{"formula": "HfTi2N3", "sg": "P63/mmc, #194", "xc": "r2SCAN meta-GGA", "unit cell volume (Z = 2) [Å³]": 122.3}